Simulation summary

r2SCAN with HSE06 band edges run on stannite Cu2CdGeSe4, Cd-on-Cu antisite defect (CdCu), in the growth that favours it most (remark: further charges may be stable) finished: midgap formation energy = 0.31 eV
r2SCAN+rVV10 with HSE06 band edges run on Ba2ZnBi2 in Ibam, vanadium substitutional on Zn, in the growth that favours it most finished: midgap formation energy = 0.91 eV
r2SCAN with HSE06 band edges run on pyrochlore Sc2Si2O7 in Fd-3m, Sc-on-Si antisite defect (ScSi), in the growth that favours it most (remark: further charges may be stable) finished: midgap formation energy = 1.86 eV
r2SCAN with HSE06 band edges run on Ca3InP3 in Pnma, Ca-on-In antisite defect (CaIn), in the growth that favours it most (remark: further charges may be stable) finished: midgap formation energy = 0.53 eV
r2SCAN with HSE06 band edges run on hexagonal GaN, N vacancy (VN), in the growth that favours it most (remark: further charges may be stable) finished: midgap formation energy = 1.65 eV
r2SCAN with HSE06 band edges run on ErMoO4Cl in C2/m, S substitutional on Cl (SCl), in the growth that favours it most finished: midgap formation energy = 1.84 eV
r2SCAN with HSE06 band edges run on stannite CuZn2InS4 in I-42m, F on S's site, in the growth that favours it most (remark: further charges may be stable) finished: midgap formation energy = 1.28 eV
r2SCAN+rVV10 with HSE06 band edges run on SrCa2BiN in P4/mmm, H interstitial (H_i), in the growth that favours it most (remark: further charges may be stable) finished: midgap formation energy = 0.39 eV